Calculated properties

With DFT (r2SCAN), we obtain for ordered SrGa1.5Al0.5 (Fmmm, No. 69) a shortest Ga–Ga bond length of 2.49 angstrom, a closest Ga–Al contact distance of 2.52 angstrom, a closest Sr–Ga contact distance of 3.44 angstrom and a closest Sr–Al contact distance of 3.48 angstrom.
Calculations on Ga2Ge3Te6 (R-3m, No. 166) with r²SCAN+rVV10 yield an average DOS within approximately ±0.4 eV of the Fermi level of 0.344 states/eV per atom.
With PBEsol+D3(BJ), we obtain for B4N3P (Pm) (remark: doubtful: it includes the strain energy of another functional's geometry) a ΔH_f of -0.70 eV/atom.
With r²SCAN+rVV10, we obtain for the zinc telluride (110)/AlGaAs2(001) [zincblende (100)] interface an ideal work of separation of 0.27 J m⁻², a shortest interatomic distance across the interface of 2.45 angstrom and an interface dipole of -0.01 eV.
With hybrid DFT (HSE06), we obtain for BaAg2O2 (I41/amd) (remark: without LO-TO splitting) a highest Γ-point phonon frequency of 518 cm-1.
Calculations on the Ir3Sn7(211) surface (Im-3m, No. 229) (terminated by half a layer of Sn, with 2 Sn beneath) with DFT (r2SCAN) yield a γ_surf of 0.74 J m⁻².
Calculations on non-crystalline Si0.56B0.25Al0.1Li0.09O1.69 with r²SCAN+rVV10 (remark: a learned potential made the glass) yield an average Al Born effective charge Z* of 2.64 e, an average B Born effective charge Z* of 2.20 e, an average Li Born effective charge Z* of 1.09 e, an average O Born effective charge Z* of -1.58 e and an average Si Born effective charge Z* of 3.17 e.
Calculations on As3Mn3NiRh2 (Amm2, No. 38) with DFT (r2SCAN) yield a PDOS(E_F) of manganese 3d orbitals per eV per atom of Mn of 0.31, a PDOS(E_F) of nickel 3d orbitals per eV per atom of Ni of 0.48, a PDOS(E_F) of rhodium 4d orbitals per eV per atom of Rh of 0.54, a PDOS(E_F) of arsenic 4s orbitals per eV per atom of As of 0.041 and a PDOS(E_F) of arsenic 4p orbitals per eV per atom of As of 0.29.
With DFT (r2SCAN), we obtain for IrRh5 (Amm2, No. 38) a V/N of 13.8 Å^3/atom.
With DFT (r2SCAN), we obtain for Fe9ZnGe2 (I4/mmm) an ε_2 at 0.5 eV excluding the intraband (Drude) term of 71, an ε_2 at 0.75 eV excluding the intraband (Drude) term of 36, an ε_2 at 1 eV excluding the intraband (Drude) term of 25, an ε_2 at 1.25 eV excluding the intraband (Drude) term of 20, an ε_2 at 1.5 eV excluding the intraband (Drude) term of 21 and an ε_2 at 2 eV excluding the intraband (Drude) term of 18.
Calculations on Cu3Ga2La2 (C2/m, No. 12) with DFT (r2SCAN) yield a calculated band-gap energy of 0.00 eV.
With DFT (r2SCAN), we obtain for MnRu5Si2Zr2 (P4/mbm, No. 127) a magnetic moment of 0.00 Bohr magnetons per atom.
With r²SCAN+rVV10, we obtain for non-crystalline Ga0.17Ge0.26As0.26Se0.31 (remark: a learned potential made the glass; this method failed its lab check; its conductivities tend to be low) a harmonic (Allen-Feldman) thermal conductivity at 100 K of 0.199 W/m-K, a harmonic (Allen-Feldman) thermal conductivity at 150 K of 0.217 W/m-K, a harmonic (Allen-Feldman) thermal conductivity at 200 K of 0.225 W/m-K, a harmonic (Allen-Feldman) thermal conductivity at 250 K of 0.229 W/m-K, a harmonic (Allen-Feldman) thermal conductivity at 400 K of 0.233 W/m-K and a harmonic (Allen-Feldman) thermal conductivity at 500 K of 0.234 W/m-K.
With DFT (r2SCAN), we obtain for Ba2In2Zn (C2/m, No. 12) (remark: metallic, and in good metals electrons carry most of the heat) a ratio of bulk to shear moduli (K/G) of 1.85, a speed of sound (longitudinal) of 2.91 km/s, a v_t of 1.63 km/s, a mean sound velocity v_m of 1.81 km/s, a Debye temperature of 167 K and a glass limit of κ_lat of 0.33 W/m-K.
Calculations on SnBi4S7 (Cm) (-4.5% uniaxial strain along [100], other dimensions held) with DFT (r2SCAN) yield a reciprocal of the direction-averaged inverse hole effective mass of 0.351 m_e, a strain-induced change in total energy of 10.23 meV per atom and a uniaxial tensile stress (negative in compression) of -2.827 GPa.
Calculations on I-42d ZnGeAs2(101) on R-3m CsICl2(01-12) with r²SCAN+rVV10 yield an ideal work of separation of 0.525 J m⁻², a shortest interatomic distance across the interface of 2.25 angstrom and an interface dipole of -0.959 eV.
Calculations on Mn5B3 (I4/mcm) with DFT (r2SCAN) yield an ε′(633 nm) of 1.1 and an optical dielectric constant (imaginary part, 633 nm) of 27.
With DFT (r2SCAN), we obtain for GeTa7 (Pm-3, No. 200) a bulk modulus K of 199 GPa.
With r²SCAN+SOC, we obtain for the NbW4(110) surface (C2/m, No. 12) (8.5 Å film) a WF of 4.48 eV.
Calculations on Cu8O7 (I-4m2) with r²SCAN+U yield a density of states at the Fermi level of 0.13 per eV per atom.
Calculations on GaO6Sc2V (R3, No. 146) with r²SCAN+U yield an occupation n_3d per V atom of 3.1, a centre of gravity of the occupied V 3d states with respect to the top of the valence band of -2.21 eV, an occupation n_2p per O atom of 5.0 and a centre of gravity of the occupied O 2p states with respect to the top of the valence band of -3.90 eV.
Calculations on the ordered Hf0.5Zr0.5O2(10-2) surface (P2_1, No. 4) with DFT (r2SCAN) yield a γ_surf of 1.50 J m⁻².
With r²SCAN+rVV10, we obtain for the C18H6Ca3O12(10-14) surface (R-3, No. 148) (terminated by O (out of CaO), with HCO (out of H2C4O), half a layer of C4O2, HC3 (out of H2C4O), Ca (out of CaO) and 2 C beneath, from the bulk band edges) a CBM depth below vacuum of 3.75 eV.
Calculations on amorphous Ge6Te77S17 with r²SCAN+rVV10 (remark: a learned potential made the glass) yield a density of 5.188 g/cm3, a Young modulus of 18.279 GPa, a mean coordination number ⟨r⟩ of 2.297, a mean bond length of 2.677 angstrom and a formation energy relative to the pure elements of 0.062 eV/atom.
Calculations on F8Ni2Sr (C2, No. 5) with r²SCAN+U yield a main component V_zz of the EFG tensor at Sr of -2.81 ×10²¹ V/m², an asymmetry parameter of the electric field gradient at Sr of 0.85, a Sr quadrupolar coupling magnitude of 20.7 MHz, a highest ν_NQR(Sr) of 3.24 MHz, a main component V_zz of the EFG tensor at Ni of -6.24 ×10²¹ V/m² and an asymmetry parameter of the electric field gradient at Ni of 0.49.
Calculations on zirconium(IV) carbide (ZrC) (P6/mmm, No. 191) with DFT (r2SCAN) yield a density of 6.262 g/cm3, an average nearest-neighbour interatomic distance of 2.350 angstrom, a unit-cell parameter a of 5.240 angstrom, a c-axis lattice parameter of 3.453 angstrom and an average of the 5 shortest interatomic distances from the C site of 2.360 angstrom. Experiment gives ZrC (B1, Fm-3m) a density of 6.46 g/cm³ (directly measured density).
Calculations on Cu4Si (Imma, No. 74) with DFT (r2SCAN) yield a density of states at the Fermi level of 0.27 per eV per atom.
Calculations on a (11-20) film of BRbS2 (about 8 Å thick, with K for the outermost Rb) with hybrid DFT (HSE06) yield a calculated minimum direct band gap of 3.882 eV.
Calculations on MgPdF6(11-20) with a magnesium germanium arsenide (101) overlayer with r²SCAN+rVV10 with HSE06 band edges yield a valence band offset ΔE_v (positive if lower in the substrate) of 3.14 eV and a conduction band offset ΔE_c (positive if lower in the substrate) of 0.42 eV.
With DFT (r2SCAN), we obtain for Sr4Ag3Zn (Pmm2) a V/N of 31.6 Å^3/atom.
With r²SCAN+rVV10, we obtain for the AgGaMg2Te4(001) surface (I-42m, No. 121) (terminated by half a layer of Mg, with 2 Te beneath) an occupied surface-state energy relative to the VBM of 0.37 eV and an azimuthally averaged tensile surface stress of 0.2 N/m.
Calculations on AlGaLi2O4 (I-4, No. 82) with r²SCAN+D3(BJ) (remark: doubtful: it includes the strain energy of another functional's geometry) yield a ΔH_f of -2.55 eV/atom.